formula	symmetry	theory	result
Zn$_6$Se$_5$O	Pm, monoclinic	HSE06	calculated E$_{gap}$ 1.17 eV
ZrTiRh intermetallic	P4/nmm, tetragonal	PBEsol	density of states N(E) averaged over approximately E$_F$ ± 0.2 eV 0.707 states/eV per atom; shear modulus (VRH average) 60.96 GPa; Hill-averaged Young's modulus 162.1 GPa; stiffness matrix element C11 235.3 GPa; stiffness matrix element C12 116.8 GPa; stiffness matrix element C13 132.2 GPa
CuRhAsO$_6$	Cc, monoclinic	r2SCAN+U	enthalpy of formation -0.99 eV/atom
Sr$_2$Zn$_4$Sn$_3$Bi intermetallic	P$\bar{4}$m2, tetragonal	r2SCAN	average Bader charge of Sr 1.42 e; average Bader charge of Zn -0.10 e; average Bader charge of Sn -0.66 e; average Bader charge of Bi -0.49 e